Simulation summary

| Crystal | Symmetry | Case | Functional | Result |
|---|---|---|---|---|
| GaScN2 | No. 156 | ε_biax = +3% in the (0001) plane, all other strains zero | PBEsol | mean distance to the nearest neighbour 2.018 Å; shortest distance from Ga to its first shell of neighbours 1.966 Å; longest distance from Ga to its first shell of neighbours 2.067 Å |
| Al2GaScN4 | No. 111 | ε_biax = +3.6% in the (001) plane, all other strains zero | PW91 | lowest optical phonon at the zone centre (negative if imaginary) 199.3 cm⁻¹ |
| InB3N4 | No. 215 | ε_biax = -0.75% in the (001) plane | PBEsol | hole mass (harmonic mean over directions) 2.446 m_e; shear modulus (Hill average) 152.6 GPa; Young's modulus (Hill average) 389.0 GPa; energy relative to the unstrained cell 1.514 meV/atom; mean in-plane stress, positive in tension -3.766 GPa |
| CaLiSb | No. 216 | - | HSE06 | volume 24.7 Å³ per atom |